- BaSr2Ti3O9 [P-3m1]: MACE-MPA-0+D3(BJ) (machine-learned potential) cell volume 184.6 Å³, number of formula units Z 1
- monoclinic sodium strontium neptunium chloride Na₂SrNpCl₈ [P2/m, no. 10]: r2SCAN+rVV10 cell volume (Z = 1) 342.8 Å³